DFT results

InI(001) [Cmcm] covered by MgCl2(0001) [P-3m1]; r²SCAN+rVV10 with HSE06 band edges; band offset VBM(MgCl2) − VBM(InI): -4.12 eV; band offset CBM(MgCl2) − CBM(InI): 1.46 eV
ScAlN2(010) [Pmc2_1] [wurtzite (10-10)] covered by GeTe(110) [Fm-3m]; r²SCAN+rVV10 with HSE06 band edges; band offset VBM(GeTe) − VBM(ScAlN2): 2.25 eV; band offset CBM(GeTe) − CBM(ScAlN2): -1.68 eV
R3c BiAlO3(11-20) on P-43m Cu3TaS4(110); r²SCAN+rVV10 with HSE06 band edges; band offset VBM(BiAlO3) − VBM(Cu3TaS4): -1.73 eV
InSe(0001) [R3m] covered by CdS(111)A [F-43m]; r²SCAN+rVV10 with HSE06 band edges; band offset VBM(CdS) − VBM(InSe): 0.266 eV; band offset CBM(CdS) − CBM(InSe): 1.25 eV